[PBEsol] Ta₂RhAu₃ in Pm: unit-cell volume = 98.06 Å³, number of atoms in the cell = 6
[r2SCAN] silver trifluoride (AgF₃) in C2/c: cell volume V (Z = 4) = 230.9 Å³
[r2SCAN+U+rVV10] Mg₃VCl₈ in R3̄m: conventional cell volume (hexagonal axes, 36 atoms) = 793.1 Å³
[r2SCAN0] benitoite-type KZnP₃O₉: conventional cell volume = 368.8 Å³, number of formula units Z = 2
[Stillinger-Weber (force field)] ordered Cd₀.₅Hg₀.₅S in P4̄m2: unit cell volume = 99.94 Å³, number of atoms in the cell = 4
[r2SCAN+U] Fe₃InRh₂O₉ in R3̄c: cell volume V (hexagonal axes) = 999.0 Å³, number of formula units Z = 6
[r2SCAN] Sr₆TiO₈ in Fm3̄m: unit cell volume = 1007 Å³, number of formula units Z = 4
[SevenNet-0 (machine-learned potential)] HfPdNiAl in F4̄3m: cell volume V = 245.3 Å³, number of formula units Z = 4
[r2SCAN+D3(BJ)] Sn2SSe3 in P-1: unit cell volume = 310.8 Å³, number of atoms in the cell = 12, volume per atom = 25.90 Å³
[r2SCAN+U] Ba₇RhTi₂₀O₃₆ in P1: volume of the unit cell = 796.2 Å³, number of atoms in the cell = 64
[r2SCAN] Ru₂MnAl in Fm3̄m: conventional cell volume = 210.2 Å³, number of formula units Z = 4
[HSE06+D3] AsTe₇S₁₆ in R3̄m: unit-cell volume (hexagonal axes) = 1643 Å³, number of atoms in the cell = 72